DFT results

With r²SCAN+rVV10, harmonic, at constant volume, we obtain for Te₂SeO₇ (Pmn2₁) a constant-volume heat capacity at 298 K (r2SCAN, harmonic approximation) of 187 J/(mol K). Calculations on Cr₃Al₂Ge₄ (Fdd2) with r²SCAN, harmonic, at constant volume yield a constant-volume heat capacity at 298 K (r2SCAN, harmonic approximation) of 206.1 J/(mol K). Calculations on Ca₂Pd₆P₃ (P6̄2m) with r²SCAN, harmonic, at constant volume yield a constant-volume heat capacity at 298 K (r2SCAN, harmonic approximation) of 255 J/(mol K). Calculations on LaRhPdGe₂ (P4/nmm) with r²SCAN, harmonic, at constant volume yield a constant-volume heat capacity at 298 K (r2SCAN, harmonic approximation) of 119.0 J/(mol K). Calculations on Li₂ZrN₂ (lithium zirconium nitride) (P3̄m1) (element: N) with r²SCAN, harmonic, at constant volume yield a constant-volume heat capacity at 298 K (r2SCAN, harmonic approximation) of 88.5 J/(mol K). Calculations on Li₂Mo₃S₄ (P1) with r²SCAN, harmonic, at constant volume yield a constant-volume heat capacity at 298 K (r2SCAN, harmonic approximation) of 194.4 J/(mol K). With r²SCAN, harmonic, at constant volume, we obtain for ScHf3N2 (P-3m1) a constant-volume heat capacity at 298 K (r2SCAN, harmonic approximation) of 127.2 J/(mol K). Calculations on ScPtZn (Cmcm) with r²SCAN, harmonic, at constant volume yield a constant-volume heat capacity at 298 K (r2SCAN, harmonic approximation) of 71.1 J/(mol K). With r²SCAN, harmonic, at constant volume, we obtain for Zr₃SiO₈ (I4̄2m) a constant-volume heat capacity at 298 K (r2SCAN, harmonic approximation) of 211 J/(mol K). Calculations on Fe₃Al₂Si₃ (P1̄) with r²SCAN, harmonic, at constant volume yield a constant-volume heat capacity at 298 K (r2SCAN, harmonic approximation) of 164.0 J/(mol K). Calculations on Sc₃Ni₂Os₄ (I4₁/amd) with r²SCAN, harmonic, at constant volume yield a constant-volume heat capacity at 298 K (r2SCAN, harmonic approximation) of 211.5 J/(mol K). Calculations on Al₂SiTe (I4̄2d) with r²SCAN+rVV10, harmonic, at constant volume yield a constant-volume heat capacity at 298 K (r2SCAN, harmonic approximation) of 87.6 J/(mol K). With r²SCAN, harmonic, at constant volume, we obtain for NaGaTe₂ (I4/mcm) a constant-volume heat capacity at 298 K (r2SCAN, harmonic approximation) of 96.8 J/(mol K). Calculations on BiAl53N54 (R3) with r²SCAN, harmonic, at constant volume yield a constant-volume heat capacity at 298 K (r2SCAN, harmonic approximation) of 1631 J/(mol K). With r²SCAN, harmonic, at constant volume, we obtain for In3GaN4 (Cm) a constant-volume heat capacity at 298 K (r2SCAN, harmonic approximation) of 152.0 J/(mol K). Calculations on cubic pyrochlore yttrium digermanate (Y2Ge2O7) with r²SCAN, harmonic, at constant volume yield a constant-volume heat capacity at 298 K (r2SCAN, harmonic approximation) of 202 J/(mol K). With r²SCAN, harmonic, at constant volume, we obtain for TiNi₆Zn (P4/mmm) a constant-volume heat capacity at 298 K (r2SCAN, harmonic approximation) of 183.2 J/(mol K). Calculations on Li₂Al₂W₃TeO₁₆ (P2) with r²SCAN, harmonic, at constant volume yield a constant-volume heat capacity at 298 K (r2SCAN, harmonic approximation) of 418 J/(mol K). Calculations on Ti₂Sn₃O₁₀ (Cmm2) with r²SCAN, harmonic, at constant volume yield a constant-volume heat capacity at 298 K (r2SCAN, harmonic approximation) of 278 J/(mol K). Calculations on BaZr(BO₃)₂ (barium zirconium borate) (R3̄) with r²SCAN, harmonic, at constant volume yield a constant-volume heat capacity at 298 K (r2SCAN, harmonic approximation) of 164 J/(mol K). Calculations on Li₂GeO₃ (lithium metagermanate) (Cmc2₁) (element: Li) with r²SCAN, harmonic, at constant volume yield a constant-volume heat capacity at 298 K (r2SCAN, harmonic approximation) of 105.6 J/(mol K). With r²SCAN, harmonic, at constant volume, we obtain for K₆MgCl₈ (Fm3̄m) a constant-volume heat capacity at 298 K (r2SCAN, harmonic approximation) of 360 J/(mol K). Calculations on α-ThSi2-type lanthanum disilicide (LaSi2) (I4₁/amd) with r²SCAN, harmonic, at constant volume yield a constant-volume heat capacity at 298 K (r2SCAN, harmonic approximation) of 68.1 J/(mol K). With r²SCAN, harmonic, at constant volume, we obtain for Lu3ScO6 (R-3) a constant-volume heat capacity at 298 K (r2SCAN, harmonic approximation) of 198 J/(mol K).